First-principles data

Formula & Symmetry & Theory & Result \\
\hline
Mg6Ir2Pd & P-3m1 & DFT-r2SCAN & imaginary dielectric function ε2 (interband only) at 3 eV 11; imaginary dielectric function ε2 (interband only) at 5 eV 4.4 \\
tetragonal UFe₂Ni & #123 & DFT-r2SCAN & imaginary dielectric function ε2 (interband only) at 0.5 eV 46; imaginary dielectric function ε2 (interband only) at 0.75 eV 36; imaginary dielectric function ε2 (interband only) at 1 eV 38; imaginary dielectric function ε2 (interband only) at 1.25 eV 33; imaginary dielectric function ε2 (interband only) at 1.5 eV 33; imaginary dielectric function ε2 (interband only) at 2 eV 29 \\
orthorhombic VNiPt & #59 & DFT-r2SCAN & imaginary dielectric function ε2 (interband only) at 3 eV 24; imaginary dielectric function ε2 (interband only) at 5 eV 8.6 \\